Computed values

Ba2PdF6 in I4/mmm, No. 139 was studied in r²SCAN, where its cell volume V (Z = 2) equals 283.4 Å³. Y2NiZn in Amm2 was studied in HISS, where its cell volume V equals 177.4 Å³, its number of atoms in the cell equals 8 and its volume per atom equals 22.18 Å³. orthorhombic NiSe2 was studied in PET-OMat-S (machine-learned potential), where its cell volume V (Z = 2) equals 108.5 Å³ and its volume per atom equals 18.08 Å³. MgCdSn2O6 in R3, No. 146 was studied in SevenNet-l3i5+D3(BJ) (machine-learned potential), where its cell volume V (hexagonal axes) equals 369.3 Å³ and its number of atoms in the cell equals 30. Within r²SCAN, PdPtCu2 in R3m, No. 160 is found to have a cell volume V (hexagonal axes) of 162.1 Å³, a number of atoms in the cell of 12 and a volume per atom of 13.51 Å³. Within SevenNet-l3i5 (machine-learned potential), NaTaSO2 in P4/mmm is found to have a cell volume V of 78.77 Å³, a number of atoms in the cell of 5 and a volume per atom of 15.75 Å³. Within MACE-MPA-0+D3(BJ) (machine-learned potential), InGaSTe in P-3m1, No. 164 is found to have a cell volume V (8 atoms) of 220.6 Å³ and a volume per atom of 27.58 Å³. CdMnTe2 in P-3m1 was studied in GGA-PBE (remark: not the ground state), where its cell volume V (Z = 1) equals 107.3 Å³ and its volume per atom equals 26.83 Å³. Y3Ni6Ga2 in Im-3m, No. 229 was studied in GGA-PBE, where its cell volume V (Z = 4) equals 702.7 Å³. CuMgBO3 in P21/m, No. 11 was studied in r²SCAN+rVV10, where its cell volume V equals 116.3 Å³ and its number of atoms in the cell equals 12. TlAsF4 in P21/m, No. 11 was studied in r²SCAN, where its cell volume V (12 atoms) equals 215.2 Å³. Within PET-OMat-S (machine-learned potential), Sr5CaAg4Zn2 in C2/m, No. 12 is found to have a cell volume V (24 atoms) of 712.5 Å³. Pb3Au2Zn2P4 in P-3m1, No. 164 was studied in GGA-PBEsol, where its cell volume V equals 233.1 Å³, its number of atoms in the cell equals 11 and its volume per atom equals 21.19 Å³. Ga2Sn2O3 in P2/m was studied in r²SCAN+rVV10, where its cell volume V (Z = 2) equals 229.7 Å³. Within r²SCAN, Mn2CoPb in F-43m, No. 216 is found to have a cell volume V of 252.1 Å³ and a number of formula units Z of 4. L12 TaIr3 was studied in PW91, where its cell volume V (4 atoms) equals 60.40 Å³. Within r²SCAN, Cs2NaAuF6 in I4/mmm, No. 139 is found to have a cell volume V (Z = 2) of 365.4 Å³. Within r²SCAN, Sn4CGe3 in P-4m2, No. 115 is found to have a cell volume V of 201.5 Å³ and a number of formula units Z of 1. Pb3O2Br2 in C2/m, No. 12 was studied in MACE-MPA-0 (machine-learned potential), where its cell volume V (Z = 2) equals 386.5 Å³. AgSbS2 in C2 was studied in r²SCAN+rVV10, where its cell volume V (Z = 2) equals 179.4 Å³. BaPb3Se4 in Pm-3m, No. 221 was studied in PET-OMAD-S (machine-learned potential), where its cell volume V equals 242.4 Å³ and its number of atoms in the cell equals 8. CaMgOS in R3m was studied in MACE-MPA-0+D3(BJ) (machine-learned potential) (remark: doubtful: the cell's symmetry or starting geometry may have kept it from a lower structure), where its cell volume V (hexagonal axes, Z = 3) equals 183.9 Å³. Rb3Cl2I in P-6m2, No. 187 was studied in LDA, where its cell volume V equals 217.2 Å³ and its number of atoms in the cell equals 6. Sc5AsS4 in Immm, No. 71 was studied in r²SCAN, where its cell volume V equals 365.0 Å³ and its number of formula units Z equals 2.